First-principles data

With r²SCAN, we obtain for Ga$_{10}$Nd$_{3}$Ni (Pmmm, orthorhombic) an energy above hull of 0.0 meV/atom, a states at Fermi level of 0.24 per eV per atom, an unenhanced Sommerfeld coefficient of 8.0 mJ/(mol K²) and a density of 7.21 g/cm³.

With r2SCAN+rVV10, we obtain for Na4VSe4 (P42/nmc) an energy above hull of 7 meV/atom, a cohesive energy of 3.40 eV/atom, a states at Fermi level of 0.10 per eV per atom, an unenhanced Sommerfeld coefficient of 2.07 mJ/(mol K²) and a density of 3.40 g/cm³.

Calculations on LaSTe$_{2}$ (Cmcm, orthorhombic) with r2SCAN+rVV10 yield an energy above hull of 0.0 meV/atom, a cohesive energy of 4.58 eV/atom, a states at Fermi level of 0.16 per eV per atom, an unenhanced Sommerfeld coefficient of 1.48 mJ/(mol K²), a density of 6.17 g/cm³ and a formation energy with spin-orbit coupling of -1.493 eV/atom.

Calculations on Au$_{2}$Ba$_{4}$N (P2$_{1}$/m, monoclinic) with r²SCAN yield an energy above hull of 63 meV/atom, a cohesive energy of 3.47 eV/atom, a states at Fermi level of 0.60 per eV per atom, an unenhanced Sommerfeld coefficient of 9.87 mJ/(mol K²), a density of 6.04 g/cm³ and a formation energy with spin-orbit coupling of -0.631 eV/atom.

Calculations on BaIr (P6$_{3}$/mmc, hexagonal) with r²SCAN yield an energy above hull of 7 meV/atom, a cohesive energy of 4.89 eV/atom, a states at Fermi level of 0.42 per eV per atom, an unenhanced Sommerfeld coefficient of 1.96 mJ/(mol K²), a density of 9.03 g/cm³ and a formation energy with spin-orbit coupling of -0.291 eV/atom.

With r²SCAN, we obtain for Zr6RhBi (Pm-3) an energy above hull of 102 meV/atom, a cohesive energy of 5.54 eV/atom, a states at Fermi level of 1.09 per eV per atom, an unenhanced Sommerfeld coefficient of 20.64 mJ/(mol K²), a density of 8.32 g/cm³ and a formation energy with spin-orbit coupling of -0.288 eV/atom.

With r²SCAN, we obtain for InPd$_{9}$Zn$_{2}$ (P4/mmm, tetragonal) an energy above hull of 50 meV/atom, a cohesive energy of 3.88 eV/atom, a states at Fermi level of 0.93 per eV per atom, an unenhanced Sommerfeld coefficient of 26.3 mJ/(mol K²) and a density of 11.09 g/cm³.

Calculations on Ge$_{3}$Nb$_{3}$Sc$_{2}$ (Amm2, orthorhombic) with r²SCAN yield an energy above hull of 17 meV/atom, a cohesive energy of 5.58 eV/atom, a states at Fermi level of 0.45 per eV per atom, an unenhanced Sommerfeld coefficient of 8.48 mJ/(mol K²) and a density of 6.77 g/cm³.